Computed values

Ga5Rh (space group I4/mcm) by DFT-r2SCAN → calculated band gap 0.00 eV
In2SnSe4 (space group Cccm) by rev-vdW-DF2 → calculated band gap 1.07 eV